| crystal | space group | case | theory | surface energy per unit area [J/m^2] |
|---|---|---|---|---|
| selenium monosulfide | Fddd, no. 70 | (001) face, Se-terminated, with 2 S beneath | r²SCAN+rVV10 | 0.1 |